According to r²SCAN+rVV10, monoclinic lanthanum rhodium telluride (La₄RhTe₃) [P2/c, monoclinic] has an area-averaged γ of the equilibrium crystal shape (ECS) of 0.69 J/m^2, a Wulff area ratio A_{hkl}/A_total for the dominant form of 40 %, a particle flatness (Wulff model) of 1.01, an elongation of the Wulff shape of 1.09, a sphericity of the equilibrium crystal shape of 0.88 and a formation energy of a 5-nanometer particle of -1.355 eV/atom.

According to r2SCAN meta-GGA, cubic Li-Cu-In compound LiCu₄In [F4̄3m, cubic] (face: (1 0 0)) has an area-averaged γ of the equilibrium crystal shape (ECS) of 1.25 J/m^2, a particle flatness (Wulff model) of 1, an elongation of the Wulff shape of 1, a sphericity of the equilibrium crystal shape of 0.97, a formation energy of a 5-nanometer particle of 0.034 eV/atom and an area fraction of {100} facets in the Wulff shape of 23 %.

At the r2SCAN meta-GGA level, Rb3Bi2ScO6 [P-3m1] shows an area-averaged γ of the equilibrium crystal shape (ECS) of 0.38 J/m^2, a Wulff area ratio A_{hkl}/A_total for the dominant form of 28 %, a particle flatness (Wulff model) of 2.06, an elongation of the Wulff shape of 1, a sphericity of the equilibrium crystal shape of 0.86 and a formation energy of a 5-nanometer particle of -1.854 eV/atom.